Q: What does DFT (r2SCAN) give for LaSiTe₃ (space group No. 14) (temperature: 100)?
A: The lattice thermal conductivity along c at 100 K by the Boltzmann equation in r2SCAN is 2.29 W/(m K).